Calculated properties

Crystal & Symmetry & System & Method & Surface energy γ [J m⁻²] \\
\hline
NaAcTe2 & R-3m & (11-20) surface, 4.7 Å film & DFT-r2SCAN & 0.49 \\
Mn$_{2}$Ga$_{5}$(100) & P4/mbm, No. 127 & - & DFT-r2SCAN & 1.03 \\